crystal, space group, theory, result
tetragonal W2Cr2N5, I4/mmm, DFT (r2SCAN), volume of the unit cell 181.4 Å³; number of formula units Z 2
Hf2NbZn, P4/mmm, DFT (r2SCAN), volume of the unit cell 75.80 Å³; number of formula units Z 1
Lu15BiO16Se8, Cm, r2SCANh, volume of the unit cell (80 atoms) 1312 Å³; volume per atom 16.40 Å³
monoclinic ZrMg2S3O, Cm, HSE12s, volume of the unit cell (14 atoms) 297.2 Å³
Mg2La3Ag, P4/mmm, r2SCAN+D3(BJ)-ATM, volume of the unit cell 177.4 Å³; number of formula units Z 1
tetragonal Li2CAs2, I4/mmm, PET-OMat-S (machine-learned potential), volume of the unit cell 272.4 Å³; number of atoms in the cell 10; volume per atom 27.24 Å³
rock-salt ScSb, Fm-3m, AM05, volume of the unit cell (Z = 4) 197.4 Å³
orthorhombic HgCdSe2, Pmn21, Stillinger-Weber (force field), volume of the unit cell 223.3 Å³; number of atoms in the cell 8; volume per atom 27.91 Å³